Calculated properties

r2SCAN, with independent particles run on La5B2O2N4 (space group C2/m) finished: film's extinction coefficient k at 248 nm = 0.93, film's refractive index n at 248 nm = 2.44